First-principles data

r2SCAN run on tetragonal Zr₂IrN₂ [I4/mmm] finished: density = 10.56 g/cm³, energy above competing phases = -5 meV/atom, cohesive energy = 7.20 eV/atom, states at Fermi level = 0.35 per eV per atom
r2SCAN+U run on monoclinic Y₂MnCrO₆ [P2₁/c] finished: density = 5.68 g/cm³, energy above competing phases = 9 meV/atom
r2SCAN run on hexagonal BaNi₂Ge [P6₃/mmc] finished: formation energy = -0.37 eV per atom
r2SCAN run on tetragonal Pa₂Ni [I4/mcm] finished: formation energy = -0.21 eV per atom
r2SCAN+rVV10 run on zavaritskite (BiOF) finished: density = 9.45 g/cm³, energy above competing phases = -33 meV/atom, cohesive energy = 4.11 eV/atom [experimental value: density = 9.1 g/cm³ (E0_1 type)]
MS2 run on TaNbC2 [R-3m], -1% biaxial strain in the (0001) plane finished: density of states within about 0.2 eV of the Fermi level = 0.315 states/eV per atom, mean Fermi velocity = 7.954 10⁵ m/s
PBEsol run on trigonal YScN₂ [P3m1] finished: lowest optical phonon at the zone centre (negative if imaginary) = 225.1 cm⁻¹, mean electronic relative permittivity = 7.171, long-wavelength refractive index (mean over directions) = 2.678
r2SCAN run on cubic BP, (001) plane strained biaxially by +2.4%, remaining dimensions unchanged finished: hole mass (harmonic mean over directions) = 0.245 m_e